Simulation summary

[PET-MAD-S 1.6 (machine-learned potential)] Sn2Pb2SSe2Te (Pmm2): lowest ω_opt(Γ) (< 0 if imaginary) = -68.18 cm-1
[HSE06 hybrid DFT] Sc2PdSi2 (P4/mbm): lowest ω_opt(Γ) (< 0 if imaginary) = 96.21 cm-1
[r²SCAN+D3(BJ)] Cr2CP2 (C2/m), on the lattice of V2CP2: lowest ω_opt(Γ) (< 0 if imaginary) = 117.1 cm-1
[PET-MAD-S 1.6 (machine-learned potential)] LuB2C2 (I4/mcm): lowest ω_opt(Γ) (< 0 if imaginary) = 98.50 cm-1
[PET-OMat-S (machine-learned potential)] MgSnN2 (I41/amd): lowest ω_opt(Γ) (< 0 if imaginary) = 149.3 cm-1
[r2SCAN meta-GGA] PtAu4 (I4/m), +1.5% (100) biaxial strain: lowest ω_opt(Γ) (< 0 if imaginary) = 73.53 cm-1
[HSE06 hybrid DFT] MnRh2Al3 (P4/mmm), +2% biaxial strain in the (110) plane: lowest ω_opt(Γ) (< 0 if imaginary) = 97.14 cm-1
[r²SCAN+rVV10] NiO2F2 (P-1), uniaxially strained by -2.4% along [010]: lowest ω_opt(Γ) (< 0 if imaginary) = 164.9 cm-1
[r2SCAN meta-GGA] Ti2RhPtGe2 (P-6m2): lowest ω_opt(Γ) (< 0 if imaginary) = 65.74 cm-1
[DFT (PBEsol)] Au2SnIn (Fm-3m): lowest ω_opt(Γ) (< 0 if imaginary) = 53.80 cm-1
[DFT (PBEsol)] Sc2TlO4F (C2/m): lowest ω_opt(Γ) (< 0 if imaginary) = -166.1 cm-1, direction-averaged optical dielectric constant = 5.922, orientationally averaged refractive index in the long-wavelength limit = 2.433
[HSE06 hybrid DFT] TiIrPtAu (Pmmm): lowest ω_opt(Γ) (< 0 if imaginary) = 63.98 cm-1
[r2SCAN meta-GGA] LaNi2PO (Cmcm): lowest ω_opt(Γ) (< 0 if imaginary) = 77.92 cm-1
[DFT (PBEsol)] Cs2CaCdSb2 (P-4m2): lowest ω_opt(Γ) (< 0 if imaginary) = 48.20 cm-1
[DFT (PBEsol)] Zn4Cu (I4/mmm), at the lattice parameters of Pt4Cu: lowest ω_opt(Γ) (< 0 if imaginary) = 51.37 cm-1
[DFT (PBEsol)] BaSrCrTaO6 (F-43m), 2 GPa (remark: not the ground state): lowest ω_opt(Γ) (< 0 if imaginary) = 72.82 cm-1
[r2SCAN meta-GGA] In2Al3N5 (R-3m), -1% uniaxial strain along [11-20]: lowest ω_opt(Γ) (< 0 if imaginary) = 91.46 cm-1, Tr(κL)/3 at room temperature = 12.18 W m-1 K-1, in-plane (⊥ c) lattice thermal conductivity at room temperature = 13.71 W m-1 K-1, κL,c(300 K) = 9.105 W m-1 K-1, isotopically pure lattice thermal conductivity κ_pure at room temperature, averaged over x, y and z = 12.19 W m-1 K-1
[DFT (PBEsol)] Sr2RhCdN (P4/mmm): lowest ω_opt(Γ) (< 0 if imaginary) = 24.73 cm-1
[PET-OMAD-S (machine-learned potential)] Au2SiSe3 (Cmc21): lowest ω_opt(Γ) (< 0 if imaginary) = 31.88 cm-1
[HSE06 hybrid DFT] SrRh2B2N (I4/mmm), 5 GPa: lowest ω_opt(Γ) (< 0 if imaginary) = 132.1 cm-1
[HSE06 hybrid DFT] FeB-type TiSi, sheared by +3.38% between the [100] and [010] axes: lowest ω_opt(Γ) (< 0 if imaginary) = 176.4 cm-1
[HSE06 hybrid DFT] SrRu2GeAs (I4mm): lowest ω_opt(Γ) (< 0 if imaginary) = 119.4 cm-1
[EAM (force field)] TiCo2Pt (P4/mmm), -2.25% biaxial strain in the (001) plane, other dimensions held (remark: doubtful: it relaxed to a cell whose proportions differ from the given one's by over 8%): lowest ω_opt(Γ) (< 0 if imaginary) = 148.0 cm-1
[DFT (PBEsol)] In3AlPAs3 (Pmm2), 1 GPa: lowest ω_opt(Γ) (< 0 if imaginary) = 43.06 cm-1